NbSiC2 in R3m, no. 160 by PBE => cell volume V (hexagonal axes, 12 atoms) 148.7 Å³, volume per atom 12.39 Å³
W2Ru5Co intermetallic in Amm2, no. 38 by HSE12 => volume of the conventional unit cell 213.5 Å³, number of formula units Z 2
CuAlTeS in P-4 by PET-MAD-S 1.6+D3(BJ) (machine-learned potential) => volume of the conventional unit cell 354.6 Å³, number of formula units Z 4, volume per atom 22.16 Å³
In2ZrTi intermetallic in P4mm, no. 99 by PBEsol => unit cell volume 84.19 Å³, number of atoms in the cell 4
lanthanum copper silicide (LaCu2Si2) in I4/mmm, no. 139 by MACE-MPA-0 (machine-learned potential) => cell volume V 172.7 Å³, number of atoms in the cell 10, volume per atom 17.27 Å³
AlGa2N2Sb in P3m1, no. 156 by WC => volume of the unit cell 96.26 Å³, number of atoms in the cell 6, volume per atom 16.04 Å³
calcium rhodium aluminum silicide (CaRhAl4Si2) in P4/mmm, no. 123 by r2SCAN => unit cell volume 142.2 Å³, number of atoms in the cell 8
CsCl-type AlIr by MACE-MPA-0 (a learned potential that was trained on PBE), at its own relaxed structure and not DFT's => volume of the conventional unit cell (2 atoms) 27.26 Å³